According to r2SCAN+rVV10 with HSE06 band edges, a fluorine atom occupying a tellurium lattice site (FTe) in GaTeCl (Pnnm, orthorhombic) (remark: further charges may be stable) has a ZPL position for electron capture by a center of charge +1 of 1.64 eV, a Franck–Condon shift for electron capture at charge +1 of 1.08 eV, a mean phonon energy ħω for electron capture at q = +1 of 13 meV, a lower bound on the HR factor for electron capture at charge +1 of 83.7 and a classical barrier for nonradiative electron capture in the +1 charge state of 0.07 eV. According to r2SCAN+rVV10 with HSE06 band edges, W vacancy in W2MoSe2S4 (P-6m2) (remark: further charges may be stable) has a zero-phonon line for hole capture in charge state -3 of 0.85 eV, a reorganization energy for hole capture by the q = -3 defect of 0.03 eV, a luminescence peak if a centre of charge -3 captures a hole radiatively of 0.83 eV and a spectral width of the emission at T = 300 K (h⁺ capture, initial q = -3) of 0.09 eV. According to r2SCAN with HSE06 band edges, a gold self-interstitial (Auᵢ) in ZnAu₂F₈ (P2₁/c, monoclinic) has a zero-phonon line for hole capture in charge state 0 of 2.72 eV, a reorganization energy for hole capture by the q = 0 defect of 0.51 eV, a mean energy of the phonons coupled to hole capture by a centre of charge 0 of 58 meV, a lower bound on the electron–phonon coupling strength (Huang–Rhys S) for hole capture at defect charge 0 of 8.9, a classical barrier height Eb for nonradiative h⁺ capture at q = 0 of 2.39 eV and a luminescence peak if a centre of charge 0 captures a hole radiatively of 2.21 eV. At the r2SCAN with HSE06 band edges level, Mn on In's site in InAlN2 (Pna21) shows a zero-phonon line for hole capture in charge state 0 of 1.43 eV, a reorganization energy for hole capture by the q = 0 defect of 0.49 eV, a mean energy of the phonons coupled to hole capture by a centre of charge 0 of 62 meV, a lower bound on the electron–phonon coupling strength (Huang–Rhys S) for hole capture at defect charge 0 of 7.9, a classical barrier height Eb for nonradiative h⁺ capture at q = 0 of 0.44 eV and a luminescence peak if a centre of charge 0 captures a hole radiatively of 0.93 eV. At the r2SCAN with HSE06 band edges level, N on O's site in KLi4NbO5 (P-1) (site 2i at 0.42 0.71 0.87) (remark: further charges may be stable) shows a ZPL position for electron capture by a center of charge 0 of 3.64 eV, a Franck–Condon shift for electron capture at charge 0 of 1.25 eV, a mean phonon energy ħω for electron capture at q = 0 of 70 meV, a lower bound on the HR factor for electron capture at charge 0 of 18.0, a classical barrier for nonradiative electron capture in the 0 charge state of 1.14 eV and a PL band maximum ħω_max for radiative capture of a CBM electron in charge state 0 of 2.39 eV. According to r2SCAN+rVV10 with HSE06 band edges, Sb on Si's site in ZnSiSb2 (I-42d) (remark: further charges may be stable) has a zero-phonon line for hole capture in charge state 0 of 0.76 eV, a reorganization energy for hole capture by the q = 0 defect of 0.12 eV, a mean energy of the phonons coupled to hole capture by a centre of charge 0 of 17 meV, a lower bound on the electron–phonon coupling strength (Huang–Rhys S) for hole capture at defect charge 0 of 7.1, a classical barrier height Eb for nonradiative h⁺ capture at q = 0 of 0.83 eV and a luminescence peak if a centre of charge 0 captures a hole radiatively of 0.64 eV. At the HSE06 level, interstitial Ar in ZrO2 (P42/nmc) (remark: further charges may be stable) shows a zero-phonon line for hole capture in charge state -1 of 5.35 eV, a reorganization energy for hole capture by the q = -1 defect of 0.43 eV, a luminescence peak if a centre of charge -1 captures a hole radiatively of 4.92 eV and a spectral width of the emission at T = 300 K (h⁺ capture, initial q = -1) of 0.35 eV. At the r2SCAN with HSE06 band edges level, interstitial hydrogen (Hᵢ) in Sr₄O(SeO₃)Se₂ (Pm, monoclinic) shows a zero-phonon line for hole capture in charge state 0 of 2.18 eV, a reorganization energy for hole capture by the q = 0 defect of 2.07 eV, a mean energy of the phonons coupled to hole capture by a centre of charge 0 of 20 meV, a lower bound on the electron–phonon coupling strength (Huang–Rhys S) for hole capture at defect charge 0 of 101.4 and a classical barrier height Eb for nonradiative h⁺ capture at q = 0 of 0.00 eV. According to r2SCAN with HSE06 band edges, antisite magnesium on the arsenic sublattice (MgAs) in AgMgAsO₄ (I4̄, tetragonal) (remark: further charges may be stable) has a zero-phonon line for hole capture in charge state -1 of 1.77 eV, a reorganization energy for hole capture by the q = -1 defect of 0.61 eV, a mean energy of the phonons coupled to hole capture by a centre of charge -1 of 36 meV, a classical barrier height Eb for nonradiative h⁺ capture at q = -1 of 0.55 eV, a luminescence peak if a centre of charge -1 captures a hole radiatively of 1.16 eV and a spectral width of the emission at T = 300 K (h⁺ capture, initial q = -1) of 0.45 eV. According to r2SCAN with HSE06 band edges, Mn on Sn's site in Cd2SnSiP4 (I-4) (remark: further charges may be stable) has a zero-phonon line for hole capture in charge state -2 of 1.12 eV, a reorganization energy for hole capture by the q = -2 defect of 0.09 eV, a luminescence peak if a centre of charge -2 captures a hole radiatively of 1.03 eV and a spectral width of the emission at T = 300 K (h⁺ capture, initial q = -2) of 0.16 eV. According to r2SCAN with HSE06 band edges, antisite titanium on the magnesium sublattice (TiMg) in BaMg₃TiN₄ (Cm, monoclinic) (2a (0.65, 0, 0.83)) has a zero-phonon line for hole capture in charge state +1 of 2.44 eV, a reorganization energy for hole capture by the q = +1 defect of 0.39 eV, a mean energy of the phonons coupled to hole capture by a centre of charge +1 of 72 meV, a lower bound on the electron–phonon coupling strength (Huang–Rhys S) for hole capture at defect charge +1 of 5.4, a classical barrier height Eb for nonradiative h⁺ capture at q = +1 of 2.74 eV and a luminescence peak if a centre of charge +1 captures a hole radiatively of 2.05 eV. According to r2SCAN with HSE06 band edges, F on Se's site in CaGa2Se4 (Fddd) (site 32h at 0.0 0.09 0.25) has a zero-phonon line for hole capture in charge state -1 of 1.76 eV, a reorganization energy for hole capture by the q = -1 defect of 1.25 eV, a mean energy of the phonons coupled to hole capture by a centre of charge -1 of 16 meV, a lower bound on the electron–phonon coupling strength (Huang–Rhys S) for hole capture at defect charge -1 of 77.9 and a classical barrier height Eb for nonradiative h⁺ capture at q = -1 of 0.05 eV. At the r2SCAN with HSE06 band edges level, Mg on Al's site in CaAl4S7 (Pmn21) (site 4b at 0.25 0.84 0.73) shows a ZPL position for electron capture by a center of charge 0 of 3.23 eV, a Franck–Condon shift for electron capture at charge 0 of 0.90 eV, a mean phonon energy ħω for electron capture at q = 0 of 34 meV, a lower bound on the HR factor for electron capture at charge 0 of 26.4, a classical barrier for nonradiative electron capture in the 0 charge state of 1.51 eV and a PL band maximum ħω_max for radiative capture of a CBM electron in charge state 0 of 2.33 eV. According to r2SCAN+rVV10 with HSE06 band edges, S on P's site in fibrous red P (P-1) (site 2i at 0.29 0.37 0.33) has a ZPL position for electron capture by a center of charge +1 of 1.56 eV, a Franck–Condon shift for electron capture at charge +1 of 0.88 eV, a mean phonon energy ħω for electron capture at q = +1 of 17 meV, a lower bound on the HR factor for electron capture at charge +1 of 53.3, a classical barrier for nonradiative electron capture in the +1 charge state of 0.13 eV and a PL band maximum ħω_max for radiative capture of a CBM electron in charge state +1 of 0.68 eV. At the r2SCAN with HSE06 band edges level, an oxygen vacancy (VO) in antimony sulfate (Sb₂(SO₄)₃) (P2₁/c, monoclinic) (on the 4e position, fractional coordinates 0.21, 0.06, 0.07) (remark: further charges may be stable) shows a ZPL position for electron capture by a center of charge +2 of 3.25 eV and a classical barrier for nonradiative electron capture in the +2 charge state of 0.00 eV. According to HSE06, a molybdenum atom occupying a gallium lattice site (MoGa) in beta-gallium oxide (C2/m, monoclinic) (on the 4i (0.09, 0, 0.29) site) (remark: further charges may be stable) has a ZPL position for electron capture by a center of charge +3 of 2.49 eV, a Franck–Condon shift for electron capture at charge +3 of 1.13 eV, a mean phonon energy ħω for electron capture at q = +3 of 89 meV, a lower bound on the HR factor for electron capture at charge +3 of 12.7, a classical barrier for nonradiative electron capture in the +3 charge state of 0.41 eV and a PL band maximum ħω_max for radiative capture of a CBM electron in charge state +3 of 1.35 eV.